Computed values

Q: What does r2SCAN meta-GGA give for La3CoZn (C2/m)?
A: The volume of the conventional unit cell (20 atoms) is 534.2 Å³.

Task: estimate the AM05 result for Ca₃MgO₄ (P4̄3m).
Answer: volume of the conventional unit cell (Z = 1) 128.0 Å³

Task: estimate the PET-MAD-S 1.6 (machine-learned potential) result for CdSSe₃Zn₃ (P3m1).
Answer: volume of the conventional unit cell 186.8 Å³, number of formula units Z 1 and volume per atom 23.35 Å³

Q: What does GAM give for Al₄AsGa₂P₅ (P3m1)?
A: The volume of the conventional unit cell (Z = 1) is 253.6 Å³.

Task: estimate the r2SCAN meta-GGA result for LaO₄U (I4₁/amd).
Answer: volume of the conventional unit cell (Z = 4) 331.7 Å³

Task: estimate the r2SCAN meta-GGA result for NiSbO4 (I41md).
Answer: volume of the conventional unit cell (Z = 4) 252.0 Å³

Task: estimate the r2SCAN meta-GGA result for HfTi2Ge (Cmcm).
Answer: volume of the conventional unit cell 283.0 Å³ and number of atoms in the cell 16

Task: estimate the HSE06 hybrid DFT result for CaHfO₆Y₂ (R3).
Answer: volume of the conventional unit cell (hexagonal axes, Z = 3) 418.5 Å³ and volume per atom 13.95 Å³

Task: estimate the MACE-MPA-0 (machine-learned potential) result for CN₃NbZr₃ (P4/mmm).
Answer: volume of the conventional unit cell 96.00 Å³ and number of formula units Z 1

Q: What does r2SCAN+D3(BJ) give for C4H4Cl2 (P-1)?
A: The volume of the conventional unit cell is 261.2 Å³ and the number of atoms in the cell is 20.

Task: estimate the DFT (PBEsol) result for IrLi₂Si₃ (P6₃/mmc).
Answer: volume of the conventional unit cell 168.4 Å³ and number of atoms in the cell 12

Q: What does DFT (PBEsol) give for AlO₃V (P2₁/m) (remark: not the ground state)?
A: The volume of the conventional unit cell (Z = 2) is 106.8 Å³.